DFT results

| crystal | space group | method | result |
|---|---|---|---|
| C2 La1 Na1 O6 | Pmc2_1 | r2SCAN | barrier height for polarisation switching, upper bound 88.1 meV atom⁻¹; polar double-well depth (upper bound) 70.0 meV atom⁻¹; intrinsic coercive field Ec (upper bound) 61.3 MV/cm; nonpolar reference energy per atom above the polar state 88.1 meV atom⁻¹ |
| O4 Sn1 V1 | I4_1md | r2SCAN+U | barrier height for polarisation switching, upper bound 272 meV atom⁻¹ |